V2O3 (P-1) / r2SCAN+U / hole eff. mass (16° from [01−1]): 3.2 m₀ / hole eff. mass (5° from [1−1−1]): 4.1 m₀ / hole eff. mass (27° from bc-plane normal): 6.0 m₀
SrVSi2O6 (C2/c, #15) / r2SCAN+U / hole effective mass at 4 degrees from the crystallographic a direction: 29 m₀ / effective hole mass parallel to b: 34 m₀
K2Co2PdSe4 (Fmmm, #69) / r²SCAN / effective hole mass parallel to b: 2.5 m₀ / hole effective mass along the a axis: 4.0 m₀ / hole effective mass along the c axis: 12 m₀
LiCaRuF6 (P-31c, #163) / r²SCAN / effective hole mass parallel to the ab plane: 34 m₀ / hole effective mass along the c axis: 43 m₀
CsSrI3 (Cmcm, #63) / r2SCAN+rVV10 / effective hole mass parallel to b: 1.6 m₀ / hole effective mass along the a axis: 2.1 m₀ / hole effective mass along the c axis: 7.1 m₀
RbMg2Cd2As3 (R-3m, #166) / r2SCAN+rVV10 / effective hole mass parallel to the ab plane: 0.28 m₀ / hole effective mass along the c axis: 2.3 m₀
HgCdPCl2 (C2/m, #12) / r2SCAN+rVV10 / hole effective mass at 2 degrees from the crystallographic a direction: 0.53 m₀ / effective hole mass parallel to b: 0.65 m₀ / mh at 2° to the (001) plane normal: 6.8 m₀
Na2NiV2O4F6·2H2O (P21/c, #14) / r2SCAN+U / effective hole mass parallel to b: 1.9 m₀ / hole effective mass along the a axis: 8.6 m₀
Ag3PbF7 (Cm, #8) / r²SCAN / hole effective mass along the a axis: 4.6 m₀ / effective hole mass parallel to b: 32 m₀ / mh* (⊥ ab plane): 34 m₀
RbMg2Zn2P3 (R-3m, #166) / r²SCAN / effective hole mass parallel to the ab plane: 0.71 m₀ / hole effective mass along the c axis: 3.3 m₀
Rb3ScNp2Te6 (C2/m, #12) / r2SCAN+rVV10 / hole effective mass at 9 degrees from the crystallographic a direction: 0.31 m₀ / effective hole mass parallel to b: 1.6 m₀ / mh at 9° to the (001) plane normal: 1.7 m₀
Sr3ZnNb2O9 (P-3m1, #164) / r²SCAN / effective hole mass parallel to the ab plane: 0.97 m₀ / hole effective mass along the c axis: 1.1 m₀
Li3Fe3O8 (C2/m, #12) / r2SCAN+U / effective hole mass parallel to b: 1.2 m₀ / hole effective mass at 13 degrees from the crystallographic a direction: 1.9 m₀ / mh at 13° to the (001) plane normal: 5.5 m₀
PbNiIn2O6 (R3) / r2SCAN+U / effective hole mass parallel to the ab plane: 5.2 m₀
Cd(NO3)(OH)·H2O (Pbca, #61) / r2SCAN+rVV10 / hole effective mass along the a axis: 2.3 m₀ / effective hole mass parallel to b: 18 m₀ / hole effective mass along the c axis: 18 m₀
LiEu2RuO6 (P21/c, #14) / r²SCAN / effective hole mass parallel to b: 2.7 m₀ / hole effective mass mh* at 5° from [001]: 3.7 m₀ / hole eff. mass (5° from bc-plane normal): 8.9 m₀
FrRb2Au3P2 (R-3m, #166) / r2SCAN+rVV10 / effective hole mass parallel to the ab plane: 0.84 m₀ / hole effective mass along the c axis: 0.64 m₀
TlBa2InO5 (Ima2, #46) / r²SCAN / hole effective mass along the c axis: 0.44 m₀ / effective hole mass parallel to b: 0.54 m₀
FrZnCmS3 (Cmcm, #63) / r2SCAN+rVV10 / hole effective mass along the a axis: 0.97 m₀ / effective hole mass parallel to b: 5.9 m₀ / hole effective mass along the c axis: 7.3 m₀
TlAgF4 (Cmmm, #65) / r²SCAN / hole effective mass along the c axis: 2.8 m₀ / hole effective mass along the a axis: 12 m₀ / effective hole mass parallel to b: 15 m₀
Li2TaO3 (Fddd, #70) / r²SCAN / hole effective mass along the a axis: 1.8 m₀ / hole effective mass along the c axis: 1.8 m₀ / effective hole mass parallel to b: 6.5 m₀
ZnMnS2 (R3m, #160) / r²SCAN / effective hole mass parallel to the ab plane: 1.8 m₀ / hole effective mass along the c axis: 0.65 m₀
C5H6N6 (P2/c, #13) / r2SCAN+rVV10 / effective hole mass parallel to b: 6.2 m₀ / hole eff. mass (8° from bc-plane normal): 11 m₀ / hole effective mass mh* at 8° from [001]: 24 m₀
NaFeAs2O7 (C2, #5) / r2SCAN+U / hole eff. mass (22° from [101]): 7.4 m₀ / effective hole mass parallel to b: 12 m₀ / hole effective mass along [10−1]: 14 m₀